First-principles data

| crystal | symmetry | method | remark | result |
|---|---|---|---|---|
| C22F14 | P21/c, #14 | PET-MAD-S 1.6+D3(BJ) (machine-learned potential) | - | volume of the unit cell 786.6 Å³; number of atoms in the cell 72 |
| Al3BPAsSb2 | Amm2, #38 | r2SCAN-L | - | volume of the unit cell 364.8 Å³; number of formula units Z 2 |
| NiCoFe | I4mm, #107 | MEAM (force field) | - | volume of the unit cell (6 atoms) 68.04 Å³ |
| Ru3LaSi2 | P6/mmm, #191 | r2SCAN+SOC | doubtful: it relaxed to a cell whose proportions differ from the given one's by over 8% | volume of the unit cell 100.0 Å³; number of atoms in the cell 6; volume per atom 16.67 Å³ |
| CuNiCo | P3m1, #156 | PET-OMat-S (machine-learned potential) | - | volume of the unit cell (Z = 1) 33.39 Å³ |
| BiKO3 | R-3c, #167 | PBEsol | - | volume of the unit cell (hexagonal axes, Z = 6) 442.0 Å³ |
| Cu2CsS2 | I4/mmm, #139 | r²SCAN | - | volume of the unit cell (10 atoms) 215.8 Å³ |
| Mo5Ge3 | P63/mcm | PET-OMATPES (a learned potential that was trained on r2SCAN), at its own relaxed structure and not DFT's | - | volume of the unit cell 243.4 Å³; number of formula units Z 2 |
| Ag5F | Cmmm, #65 | r²SCAN | - | volume of the unit cell 194.9 Å³; number of formula units Z 2; volume per atom 16.24 Å³ |
| hexagonal BN | - | LDA | - | volume of the unit cell 35.13 Å³; number of formula units Z 2 |
| SrRuSn3 | I4mm | PET-OMat-S (machine-learned potential) | - | volume of the unit cell 267.0 Å³; number of atoms in the cell 10; volume per atom 26.70 Å³ |
| ScAuSe2 | P3m1, #156 | PET-OMAD-S+D3(BJ) (machine-learned potential) | - | volume of the unit cell 87.82 Å³; number of formula units Z 1; volume per atom 21.95 Å³ |